{"compound": "orthorhombic Ag3Sn", "method": "r2SCAN", "states at Fermi level with spin-orbit coupling [per eV per atom]": 0.26}
{"compound": "monoclinic C6H10CoN2O8", "space_group": "C2/c", "method": "r2SCAN+U+rVV10", "magnetic moment [μB per atom]": 0.00}
{"compound": "rhombohedral Ba2MgB6O12", "space_group": "R-3", "system": "K_Ba, in the growth that favours it most", "method": "r2SCAN with HSE06 band edges", "remark": "further charges may be stable", "formation energy with Fermi level in mid gap [eV]": 0.00}
{"compound": "orthorhombic CrIr2Al8", "space_group": "Immm", "method": "r2SCAN", "mean Bader basin volume (Cr) [Å³]": 17.9, "mean Bader basin volume (Ir) [Å³]": 37.5, "mean Bader basin volume (Al) [Å³]": 8.7}